GGA-PBEsol run on tetragonal Nb-Ti-Ru compound NbTi2Ru (P4/mmm) finished: unit cell volume = 61.92 Å³, number of atoms in the cell = 4
HSE06 hybrid DFT run on orthorhombic tantalum tungsten molybdenum silicide (TaWMo2Si8) (Pmmm) finished: volume of the unit cell (Z = 1) = 162.8 Å³
r2SCAN meta-GGA run on orthorhombic Pb2Sn2STe3 (Pmmm) finished: volume of the conventional unit cell (8 atoms) = 254.3 Å³, volume per atom = 31.79 Å³
GGA-PBEsol run on tetragonal calcium rhodium phosphide (CaRh2P2) (I4/mmm) finished: cell volume V (Z = 2) = 153.0 Å³
r2SCAN meta-GGA run on BaCa2Ge2 (P21/m) finished: unit cell volume (10 atoms) = 308.2 Å³, volume per atom = 30.82 Å³
HSE06 hybrid DFT run on Cd3Se2Te (Fdd2) finished: unit-cell volume = 2974 Å³, number of formula units Z = 16
HSE06+D3 run on monoclinic WI4Br2 (C2/m) finished: volume of the conventional unit cell = 449.5 Å³, number of formula units Z = 2
r2SCAN meta-GGA run on rhombohedral zirconium titanium sulfide (ZrTi3S8) (R-3m) finished: volume of the unit cell (hexagonal axes, 36 atoms) = 746.9 Å³, volume per atom = 20.75 Å³
r2SCAN meta-GGA run on cubic nickel copper silicide (Ni7CuSi16) (Fm-3m) finished: unit cell volume = 1269 Å³, number of formula units Z = 4
r2SCAN meta-GGA run on K2SeBr6 (Fm-3m) finished: cell volume V = 1155 Å³, number of atoms in the cell = 36
r2SCAN meta-GGA run on monoclinic uranium rhodium germanide (U3Rh4Ge4) (Cm) finished: cell volume V (22 atoms) = 438.5 Å³, volume per atom = 19.93 Å³
HSE06 hybrid DFT run on tetragonal indium gallium aluminum arsenide (InGa2AlAs4) (I-4) finished: unit cell volume = 386.4 Å³, number of atoms in the cell = 16
GGA-PBE run on tetragonal SiGe5N8 (I-4) finished: cell volume V (28 atoms) = 315.7 Å³, volume per atom = 11.28 Å³
r2SCAN meta-GGA run on monoclinic Mn-Pd compound Mn3Pd5 (P2/m) finished: volume of the unit cell (8 atoms) = 118.9 Å³, volume per atom = 14.87 Å³
PET-OMAD-S (machine-learned potential) run on monoclinic silver palladium zinc silicide (AgPdZnSi2) (C2) finished: unit cell volume = 165.2 Å³, number of formula units Z = 2, volume per atom = 16.52 Å³
GGA-PBE run on triclinic indium gallium aluminum antimonide (InGa2AlSb4) (P1) finished: unit cell volume (8 atoms) = 253.3 Å³, volume per atom = 31.66 Å³
r²SCAN+rVV10 run on rhombohedral TlCaSBr (R3m) finished: volume of the unit cell (hexagonal axes, Z = 3) = 347.4 Å³
GGA-PBEsol run on tetragonal Ba-Mn-Al-In compound BaMnAlIn2 (P4/mmm) finished: cell volume (Z = 1) = 120.8 Å³
HSE06 hybrid DFT run on tetragonal Ta-Cr-Ru compound Ta2CrRu (P4/mmm) finished: volume of the conventional unit cell (4 atoms) = 60.15 Å³
r²SCAN+rVV10 run on tetragonal Pa-Al compound Pa3Al (I4/mmm) finished: unit-cell volume = 179.4 Å³, number of formula units Z = 2
r²SCAN+U+rVV10 run on orthorhombic vanadium(III) bromide (Fddd) finished: unit cell volume = 1761 Å³, number of formula units Z = 16
r2SCAN meta-GGA run on tetragonal Ni6SnTeSe (I4mm) finished: volume of the conventional unit cell (18 atoms) = 258.7 Å³, volume per atom = 14.37 Å³
r2SCAN meta-GGA run on trigonal Pd-Pt-In compound PdPt2In3 (P-3m1) finished: cell volume (Z = 1) = 106.2 Å³
r2SCAN meta-GGA run on tetragonal Ca-Y-Zn compound CaY4Zn5 (P4/mmm) finished: volume of the conventional unit cell = 229.7 Å³, number of formula units Z = 1